First-principles data

[r²SCAN] CaBaN4 (No. 5): length of lattice vector a = 6.657 Å, lattice constant b = 4.171 Å, c = 6.921 Å, crystallographic density D_x = 4.159 g/cc, ⟨d_NN⟩ = 1.640 Å, average nearest-neighbor distance around Ba (CN = 10) = 2.875 Å
[r²SCAN] Pa2Rb3H2O5 (No. 139): calculated band gap E_g = 0.00 eV
[r2SCAN+U] MoVCr2O6 (No. 146), at 300 K: 50% thermal conductivity accumulation frequency at 100 nm grain size = 119 1/cm, 90% thermal conductivity accumulation frequency at 100 nm grain size = 270 1/cm
[r2SCAN, with independent particles] Cu6DyO8Cl (No. 225): imaginary part of the film's refractive index at 193 nm = 0.76, film RI at 193 nm = 1.87
[DFT-LDA] Pb2SnSiO8 (No. 12) (remark: without LO-TO splitting): highest optical phonon frequency at Γ = 737 1/cm
[HSE] GaYLaSi (No. 216): wavenumber of the lowest-lying optical phonon at the Brillouin zone centre (negative if imaginary) = 129.8 1/cm
[r²SCAN] A15 PdV3 (No. 223): elastic shear modulus = 91.7 GPa, elastic modulus = 236 GPa, Poisson's ratio = 0.29, crystallographic density D_x = 7.79 g/cc, modulus of hydrostatic compression = 184 GPa, elastic anisotropy (universal index) = 0.47
[MACE-MPA-0 (machine-learned potential)] Mg6S3Se2Te (R3m): E_form = -1.25 eV atom⁻¹
[r2SCAN with spin–orbit coupling] Cu3AsSe3S (No. 8) (remark: The undoped crystal's own electrons and holes change the coefficient by 10 μV/K or more up to 10²¹ per cm³ at 300 K, up to 10²¹ at 600 K and up to 10²¹ at 900 K, and the second set's often at heavier doping and lower temperature too. Those values hang on the overlap, and on giving electrons and holes the same relaxation time. r2SCAN can close a real gap. HSE06 gives these bands no gap): intrinsic S at T = 300 K (DOS scattering model) = 19 uV/K, intrinsic S at T = 600 K (DOS scattering model) = 22 uV/K, intrinsic S at T = 900 K (DOS scattering model) = 22 uV/K
[r2SCAN shifted to the HSE06 gap] Pu2Si2O7 (C2/m): n(0) = 1.79, optical permittivity ε_opt = 3.21, real refractive index (589 nm) = 1.82, optical birefringence (λ → ∞) = 0.109, Δn(589 nm) = 0.134, reciprocal dispersive power = 32
[r2SCAN+rVV10] PbS(011) slab (No. 62), outermost layer Pb, subsurface S, from the bulk band edges: surface IP = 4.83 eV; vs measured: PbS (Fm-3m): surface ionisation energy 5 eV (photoemission threshold)
[SevenNet-l3i5 (machine-learned potential)] α′-InAg3 (No. 221), +2.4% uniaxial strain along [110], other dimensions held: E(ε) − E(0) = 2.771 meV/atom, uniaxial stress (tension positive) = 1.850 GPa
[r²SCAN] antiperovskite InCe3C: elastic constant C11 = 126 GPa, elastic constant C12 = 22.0 GPa, elastic constant C44 = 42.1 GPa
[r2SCAN+rVV10 with HSE06 band edges] rock-salt LiF(100) on a hexagonal K3P(10-11) substrate: valence band offset ΔE_v (positive if lower in the substrate) = -6.80 eV, conduction band offset ΔE_c (positive if lower in the substrate) = 4.18 eV
[r²SCAN] CaGeO3 (No. 88), at 600 K: phonon thermal conductivity along the a axis = 2.8 W/(m K), κ_L,b = 2.8 W/(m K), lattice thermal conductivity along the c axis = 2.8 W/(m K)
[r²SCAN] Cr2WTi (No. 225): average Ti Bader charge = 1.22 e, average W Bader charge = -0.99 e, average Cr Bader charge = -0.11 e
[r²SCAN] CaMgIn6 (P-6m2): ε_2 at 0.5 eV excluding the intraband (Drude) term = 167, ε_2 at 0.75 eV excluding the intraband (Drude) term = 104, ε_2 at 1 eV excluding the intraband (Drude) term = 69, ε_2 at 1.25 eV excluding the intraband (Drude) term = 53, ε_2 at 1.5 eV excluding the intraband (Drude) term = 30, ε_2 at 2 eV excluding the intraband (Drude) term = 15
[r²SCAN] GaPtLi2 (No. 216) (remark: metallic, and in good metals electrons carry most of the heat): electronic thermal conductivity κ_e at 300 K estimated using the Wiedemann-Franz law = 84 W/(m K), B/G = 2.58, longitudinal wave speed c_L = 4.05 km s⁻¹, speed of sound (transverse waves) = 2.05 km s⁻¹, mean sound velocity v_m = 2.30 km s⁻¹, Debye temperature = 287 K, lower limit of lattice thermal conductivity = 0.80 W/(m K)
[r2SCAN+rVV10] Na2U3S8 (C2/m): crystallographic density D_x = 4.78 g/cc
[r²SCAN] PtLa3Ge2 (No. 62): DOS at E_F = 0.35 per eV per atom
[r²SCAN] NbCuZnGa (Pmmm): electric field gradient V_zz at Ga = 10.3 ×10²¹ V/m², EFG asymmetry (Ga) = 0.13, magnitude of C_Q(Ga) = 42.4 MHz, position of the highest-frequency peak in the gallium NQR spectrum = 21.3 MHz
[r2SCAN with HSE06 band edges] Ti7LiCs3O16 (No. 1), oxygen-site nitrogen (NO), site 1a at 0.45 0.33 0.58 (remark: further charges may be stable): (3+/2+) level relative to the valence band maximum = 1.49 eV, (3+/2+) level's depth below the conduction band minimum = 3.07 eV, (2+/1−) level relative to the valence band maximum = 1.64 eV, (2+/1−) level's depth below the conduction band minimum = 2.92 eV
[r²SCAN] half-Heusler NbRuSb (F-43m): ⟨V_Bader⟩(Nb) = 15.4 Å3, ⟨V_Bader⟩(Ru) = 20.1 Å3, ⟨V_Bader⟩(Sb) = 23.0 Å3
[r²SCAN] Ti2Ta8Ir (C2/m): ⟨V_Bader⟩(Ti) = 11.0 Å3, ⟨V_Bader⟩(Ta) = 18.1 Å3, ⟨V_Bader⟩(Ir) = 23.9 Å3